Simulation summary

At the r²SCAN level, SrPdZn in P6_3/mmc shows a R(450 nm) of 52 %, a R(550 nm) of 59 %, a R(633 nm) of 55 % and a R(650 nm) of 54 %. According to r²SCAN, Ti6ZnGa2 in C2/m has a R(450 nm) of 54 %, a R(550 nm) of 56 %, a R(633 nm) of 55 % and a R(650 nm) of 55 %.